Task: estimate the HSE06 result for a native Nb interstitial (Nb_i) in wolframite indium niobate.
Answer: 300 K emission peak width (FWHM) for capture of a VBM hole by the +4 charge state 0.73 eV